Compound & Space group & Case & Method & DMFT resistivity in the paramagnetic state at 600 K [μΩ-cm] & Thermopower S (DMFT, PM phase, 600 K) [μV K⁻¹] \\
\hline
InFe & P4/mmm & double counting: fixed, bands: pbesol, kelvin: 600 & PBEsol+DMFT at 600 K with a fixed double counting, paramagnetic, with an assumed rate for phonons & 207 & -7 \\